Computed values

HSE06 defect energies with mass action run on WS2 with Nb impurities at 10^20.7 cm⁻³, grown at 1100 °C under conditions corresponding to 0.8 on a scale from anion-poor (0) to anion-rich (1) finished: log10 of the free hole concentration p in cm⁻³ = 20.70, log10 of the solid solubility limit in atoms/cm³ = 20.66, supersaturation Δμ = 0.0325 eV
VASP (PBEsol with hybrid band edges) run on SnS with Na impurities at 10^18.95 cm⁻³, grown at 495 °C under conditions corresponding to 1 on a scale from anion-poor (0) to anion-rich (1) finished: log10 of the free hole concentration p in cm⁻³ = 19.34, log₁₀(compensating charge density/cm⁻³) = 12.55, log10 of the solid solubility limit in atoms/cm³ = 20.22, supersaturation Δμ = -0.374 eV